DFT results

At the r2SCAN+U shifted to the HSE06 gap level, RbMnW2O8 (No. 12) shows a long-wavelength refractive index of 1.79, a clamped-ion dielectric permittivity ε(∞) of 3.22, a n at 589 nm of 1.83, an optical anisotropy Δn in the long-wavelength limit of 0.041, an optical anisotropy Δn (589 nm) of 0.046 and a νd of 32. According to r2SCAN shifted to the HSE06 gap, LiBF4 (lithium tetrafluoroborate) (No. 152) has a long-wavelength refractive index of 1.29, a clamped-ion dielectric permittivity ε(∞) of 1.67, a n at 589 nm of 1.30, an optical anisotropy Δn in the long-wavelength limit of 0.001, an optical anisotropy Δn (589 nm) of 0.001 and a νd of 160. At the r2SCAN+rVV10 shifted to the HSE06 gap level, C10H14Cl3NO5 (No. 4) shows a long-wavelength refractive index of 1.66, a clamped-ion dielectric permittivity ε(∞) of 2.75, a n at 589 nm of 1.68, an optical anisotropy Δn in the long-wavelength limit of 0.101, an optical anisotropy Δn (589 nm) of 0.114 and a νd of 43. At the r2SCAN+rVV10 shifted to the HSE06 gap level, CuOs2F12 (P-1) shows a long-wavelength refractive index of 1.73, a clamped-ion dielectric permittivity ε(∞) of 3.00, a n at 589 nm of 1.78, an optical anisotropy Δn in the long-wavelength limit of 0.066, an optical anisotropy Δn (589 nm) of 0.099 and a νd of 16. According to r2SCAN+rVV10 shifted to the HSE06 gap, LaCuPBr (No. 166) has a long-wavelength refractive index of 2.96, a clamped-ion dielectric permittivity ε(∞) of 8.76, a n at 589 nm of 3.75, an optical anisotropy Δn in the long-wavelength limit of 0.064, an optical anisotropy Δn (589 nm) of 0.070 and a photon energy hν at the 1 per micron onset of direct absorption of 1.79 eV. According to r2SCAN shifted to the HSE06 gap, Ba2Bi2CuMgF14 (C2/c) has a long-wavelength refractive index of 1.56, a clamped-ion dielectric permittivity ε(∞) of 2.43, a n at 589 nm of 1.57, an optical anisotropy Δn in the long-wavelength limit of 0.005, an optical anisotropy Δn (589 nm) of 0.005 and a νd of 76. According to r2SCAN shifted to the HSE06 gap, MgZn3F8 (Cm) has a long-wavelength refractive index of 1.42, a clamped-ion dielectric permittivity ε(∞) of 2.00, a n at 589 nm of 1.42, an optical anisotropy Δn in the long-wavelength limit of 0.006, an optical anisotropy Δn (589 nm) of 0.006 and a νd of 90. At the r2SCAN shifted to the HSE06 gap level, Na2C2 (sodium carbide) (No. 71) shows a long-wavelength refractive index of 1.63, a clamped-ion dielectric permittivity ε(∞) of 2.65, a n at 589 nm of 1.66, an optical anisotropy Δn in the long-wavelength limit of 0.238, an optical anisotropy Δn (589 nm) of 0.262 and a νd of 29. According to r2SCAN shifted to the HSE06 gap, SnV2O7 (No. 205) has a long-wavelength refractive index of 1.90, a clamped-ion dielectric permittivity ε(∞) of 3.59, a n at 589 nm of 1.96, a νd of 20, a photon energy hν at the 1 per micron onset of direct absorption of 4.58 eV and a computed absorption onset relative to the band gap of 0.30 eV. According to r2SCAN+rVV10 shifted to the HSE06 gap, Rb3YCl6 (No. 15) has a long-wavelength refractive index of 1.64, a clamped-ion dielectric permittivity ε(∞) of 2.69, a n at 589 nm of 1.66, an optical anisotropy Δn in the long-wavelength limit of 0.009, an optical anisotropy Δn (589 nm) of 0.010 and a νd of 46. At the r2SCAN+U shifted to the HSE06 gap level, SrNi2V2O8 (No. 148) shows a long-wavelength refractive index of 2.11, a clamped-ion dielectric permittivity ε(∞) of 4.44, a n at 589 nm of 2.17, an optical anisotropy Δn in the long-wavelength limit of 0.031, an optical anisotropy Δn (589 nm) of 0.027 and a νd of 23. At the r2SCAN shifted to the HSE06 gap level, Tl3Sc3HfS8 (No. 166) shows a long-wavelength refractive index of 2.66, a clamped-ion dielectric permittivity ε(∞) of 7.09, a n at 589 nm of 2.93, an optical anisotropy Δn in the long-wavelength limit of 0.048, an optical anisotropy Δn (589 nm) of 0.059 and a photon energy hν at the 1 per micron onset of direct absorption of 2.63 eV. According to r2SCAN+U+rVV10 shifted to the HSE06 gap, Rb3Mn2I2Br5 (I4/mmm) has a long-wavelength refractive index of 1.85, a clamped-ion dielectric permittivity ε(∞) of 3.44, a n at 589 nm of 1.90, an optical anisotropy Δn in the long-wavelength limit of 0.022, an optical anisotropy Δn (589 nm) of 0.026 and a νd of 25. At the r2SCAN shifted to the HSE06 gap level, cubic lithium sulfide shows a long-wavelength refractive index of 1.94, a clamped-ion dielectric permittivity ε(∞) of 3.76, a n at 589 nm of 1.99, a νd of 26, a photon energy hν at the 1 per micron onset of direct absorption of 5.36 eV and a computed absorption onset relative to the band gap of 1.02 eV. At the r2SCAN+U shifted to the HSE06 gap level, SrMn(BO3)2 (No. 148) shows a long-wavelength refractive index of 2.00, a clamped-ion dielectric permittivity ε(∞) of 3.99, a n at 589 nm of 2.09, an optical anisotropy Δn in the long-wavelength limit of 0.200, an optical anisotropy Δn (589 nm) of 0.244 and a νd of 14. According to r2SCAN+rVV10 shifted to the HSE06 gap, CaTe (calcium telluride) (No. 221) has a long-wavelength refractive index of 2.85, a clamped-ion dielectric permittivity ε(∞) of 8.13, a n at 589 nm of 3.51, a photon energy hν at the 1 per micron onset of direct absorption of 2.13 eV, a computed absorption onset relative to the band gap of 1.77 eV and a photon energy hν at the 10 per micron onset of direct absorption of 2.31 eV.